First-principles data

| crystal | symmetry | system | method | remark | result | experiment |
|---|---|---|---|---|---|---|
| indium antimonate | P21/c | N_O, on the 4e position, fractional coordinates 0.36, 0.71, 0.67 | r2SCAN with HSE06 band edges | further charges may be stable | emission FWHM at room temperature for hole capture in charge state -1 0.60 eV | - |
| selenium dioxide | P41212 | - | DFT (r2SCAN) | - | formation energy from the elements -0.65 eV/atom | SeO2 (P42/mbc): formation enthalpy = -225.4 kJ/mol (298 K) |
| Cu2 Ga2 S1 Te3 | C2 | - | r2SCAN+rVV10 | - | mean atoms-in-molecules (AIM) charge on Cu 0.30 e; mean atoms-in-molecules (AIM) charge on Ga 0.82 e; mean atoms-in-molecules (AIM) charge on Te -0.45 e; mean atoms-in-molecules (AIM) charge on S -0.89 e | - |
| Cd5 Li2 O5 | C2/m | - | DFT (r2SCAN) | - | Fermi-level density of states 0.038 per eV per atom | - |
| As1 Te2 | P21 | - | rVV10 | - | density of states N(E) averaged over approximately EF ± 0.4 eV 0.375 states/eV per atom | - |
| In1 Ti5 | P-62m | - | DFT (r2SCAN) | - | 3d-projected electron count per Ti site in the occupied bands 2.9; Ti 3d-band center vs. EF (occupied states) -1.25 eV; 5s-projected electron count per In site in the occupied bands 1.2; In 5s-band center vs. EF (occupied states) -6.49 eV; 5p-projected electron count per In site in the occupied bands 2.8; In 5p-band center vs. EF (occupied states) -2.69 eV | - |
| half-Heusler VCoGe | - | - | DFT (PBEsol) | - | lowest optical phonon frequency at Γ (imaginary shown as negative) 256.4 cm⁻¹; birefringence Δn (ne − no) 0.000 | - |
| Ge3 Nb2 Si3 Zr1 | C2 | - | r2SCAN+SOC | - | mean atomic volume 16.0 Å3/atom | - |
| Ca2 P2 Pt1 Rh1 | Pmc21 | - | DFT (r2SCAN) | - | elastic constant C44 42.2 GPa; elastic constant C55 39.4 GPa; elastic constant C66 28.6 GPa | - |
| amorphous germanium-antimony-phosphorus-selenium (23 at.% Ge, 31 at.% Sb, 7 at.% P and 39 at.% Se) | - | - | r2SCAN+rVV10 | a learned potential made the glass | mass density (ρ) 5.18 g cm⁻³ | - |
| Au16 C18 P1 Si1 Zr36 | Pm | - | DFT (r2SCAN) | - | mean atomic volume 16.9 Å3/atom | - |
| anti-rutile dititanium nitride | - | - | DFT (r2SCAN) | - | temperature derivative of thermal pressure in the a direction at room temperature 3.5 MPa/K; thermal pressure slope ∂Pth/∂T along b at room temperature 3.5 MPa/K; c-axis thermal pressure coefficient at room temperature 3.9 MPa/K | - |